Compound, Space group, System, Functional, Remark, Result
Bi2CuNi, P-3m1, -, HISS, -, lowest optical phonon frequency at Γ (imaginary shown as negative) 75.24 cm-1
AuLi2Br, Fm-3m, -, PBEsol, -, lowest optical phonon frequency at Γ (imaginary shown as negative) 56.63 cm-1
InScRb2Br6, R3, constrained to the K2ScInBr6 lattice, PBEsol, -, lowest optical phonon frequency at Γ (imaginary shown as negative) 25.61 cm-1; average ε∞ 4.063; long-wavelength index of refraction (isotropic average) 2.016
ZrGe, Cmcm, -3% (001) biaxial strain, r2SCAN, -, lowest optical phonon frequency at Γ (imaginary shown as negative) 101.9 cm-1
In2CdTe2Se2, C2, -, LDA, -, lowest optical phonon frequency at Γ (imaginary shown as negative) 49.19 cm-1
GaOCl, P2_1/m, -, r2SCAN+D3(BJ), -, lowest optical phonon frequency at Γ (imaginary shown as negative) 54.05 cm-1
Ga2HfSc3C2, P3m1, -, PBEsol, -, lowest optical phonon frequency at Γ (imaginary shown as negative) 58.01 cm-1
B5P3Sb2, R3m, +2% (0001) biaxial strain, SevenNet-0+D3(BJ) (machine-learned potential), -, lowest optical phonon frequency at Γ (imaginary shown as negative) 62.43 cm-1
Sc5BN6, P2/m, -, PBEsol, -, lowest optical phonon frequency at Γ (imaginary shown as negative) -615.7 cm-1
Sc2GaP, Cmcm, +0.5% biaxial strain in the (001) plane, r2SCAN, -, lowest optical phonon frequency at Γ (imaginary shown as negative) 81.44 cm-1
Al3Ni4La, R-3m, -, PET-OMat-S (machine-learned potential), -, lowest optical phonon frequency at Γ (imaginary shown as negative) 89.82 cm-1
SrK2SiO4, I-42m, -, SOGGA11, -, lowest optical phonon frequency at Γ (imaginary shown as negative) 34.18 cm-1
CdZnHgSe3, Cc, under uniaxial strain of +2% in the [010] direction, PET-OMat-S (machine-learned potential), -, lowest optical phonon frequency at Γ (imaginary shown as negative) 28.26 cm-1
SrBaAsI, R3m, "under biaxial strain of +1.6% in the (11-20) plane, other dimensions fixed", MACE-MPA-0 (machine-learned potential), -, lowest optical phonon frequency at Γ (imaginary shown as negative) 39.19 cm-1
L12 Co3Ta, -, +1.5% (001) biaxial strain, vdW-DF3-opt1, -, lowest optical phonon frequency at Γ (imaginary shown as negative) 161.8 cm-1
ordered AlAs0.4Sb0.6, R-3m, -3% (11-20) biaxial strain, r2SCAN, -, lowest optical phonon frequency at Γ (imaginary shown as negative) 48.01 cm-1
Hg3Zn2SeTe4, Immm, -, PET-OMat-S (machine-learned potential), -, lowest optical phonon frequency at Γ (imaginary shown as negative) -93.20 cm-1
CsH2PO3S, Cm, -, MACE-MPA-0 (machine-learned potential), -, lowest optical phonon frequency at Γ (imaginary shown as negative) 62.47 cm-1
In2YBa, P4/mmm, -, PET-OMAD-S (machine-learned potential), -, lowest optical phonon frequency at Γ (imaginary shown as negative) 64.84 cm-1
BiRbSTe, R3m, -, PET-OMAD-S (machine-learned potential), -, lowest optical phonon frequency at Γ (imaginary shown as negative) 54.32 cm-1
GaZr2C, R-3m, -, PBEsol, -, "lowest optical phonon frequency at Γ (imaginary shown as negative) 122.4 cm-1; basal-plane resistivity due to electron-phonon scattering at 300 K 15.74 μΩ cm; ρc (phonon-limited, 300 K) 50.83 μΩ cm; total EPC strength λ 0.320; mean free path le of conduction electrons at 300 K 8.706 nm"
MgCdSn2P4, I-4, -, PBEsol, -, lowest optical phonon frequency at Γ (imaginary shown as negative) 66.18 cm-1
Ca3SSe2, P-3m1, at a pressure of 0.5 GPa, PBEsol, -, "lowest optical phonon frequency at Γ (imaginary shown as negative) 100.6 cm-1; lattice thermal conductivity (κxx + κyy + κzz)/3 at 300 K 8.755 W/(m K); lattice thermal conductivity κ⊥ (normal to c) at 300 K 9.086 W/(m K); c-axis lattice thermal conductivity at 300 K 8.093 W/(m K); κl,avg (300 K, no isotope scattering) 9.221 W/(m K)"
ZrS2, R-3m, at a pressure of 2 GPa, HSE06+D3(BJ), -, lowest optical phonon frequency at Γ (imaginary shown as negative) 179.4 cm-1
ZnRu2Mo, Fm-3m, at a pressure of 10 GPa, PBEsol, -, lowest optical phonon frequency at Γ (imaginary shown as negative) 164.3 cm-1
Tl2TeCl4I2, I4/m, -, PBEsol, -, lowest optical phonon frequency at Γ (imaginary shown as negative) 23.47 cm-1; average ε∞ 5.571; long-wavelength index of refraction (isotropic average) 2.360
TiZrBa2N4, P4mm, +2.4% (001) biaxial strain, MACE-MPA-0 (machine-learned potential), -, lowest optical phonon frequency at Γ (imaginary shown as negative) 69.68 cm-1
Ga4N2PAs, Pmm2, -, PBEsol, -, lowest optical phonon frequency at Γ (imaginary shown as negative) 82.79 cm-1
Pb3P4, P-43m, -, PET-OMAD-S (machine-learned potential), -, lowest optical phonon frequency at Γ (imaginary shown as negative) 45.86 cm-1
Cu2Co, P-3m1, -, r2SCAN, doubtful, lowest optical phonon frequency at Γ (imaginary shown as negative) 67.99 cm-1
Ru2PtNi, Pmm2, -, PBEsol, -, lowest optical phonon frequency at Γ (imaginary shown as negative) 115.3 cm-1; total EPC strength λ 0.358; mean free path le of conduction electrons at 300 K 6.089 nm
CdCaK2Sb2, P-4m2, under uniaxial strain of +2.4% in the [100] direction, PBEsol, -, lowest optical phonon frequency at Γ (imaginary shown as negative) 69.73 cm-1